First-principles data

potassium metaaluminate (KAlO2) (space group Pbca), (001) slab / r²SCAN+rVV10 / surface formation energy: 1.50 J m⁻²
Co4AgSe8 (space group F-43m), (001) slab, 10.0 Å slab / DFT-HSE06 (remark: doubtful: it includes the strain energy of another functional's geometry) / surface formation energy: 0.43 J m⁻²
VMn2C (space group Pnma), (110) slab / DFT-r2SCAN / surface formation energy: 2.42 J m⁻²
Mg2Ni2Ir11Cu3Zn2 (space group Pmm2), (010) surface / DFT-r2SCAN / surface formation energy: 1.72 J m⁻²
ZrNb2C2 (space group C2/c), (11-1) slab / DFT-r2SCAN / surface formation energy: 2.25 J m⁻²
Cu24Al7Sn (space group Fm-3m), (111) slab / DFT-r2SCAN / surface formation energy: 1.64 J m⁻²
CoCuAl (space group P21/m), (100) slab, 3.8 Å slab / DFT-PBEsol / surface formation energy: 1.95 J m⁻²
tetrafluorobenzoquinone (C6O2F4) (space group P21/c), (110) slab / r²SCAN+rVV10 / surface formation energy: 0.19 J m⁻²
EuGe2-type calcium disilicide (space group P-3m1), (11-22) slab / DFT-r2SCAN / surface formation energy: 0.76 J m⁻²
Ca6Cu2Sn7 (space group C2/m), (100) slab, terminated by Ca over Sn / DFT-r2SCAN / surface formation energy: 0.83 J m⁻²
Ca3LaCr2Ti2O12 (space group P1), (010) slab / DFT-r2SCAN / surface formation energy: 1.31 J m⁻²
AgAu2 (space group P2/m), (001) surface / DFT-r2SCAN / surface formation energy: 0.83 J m⁻²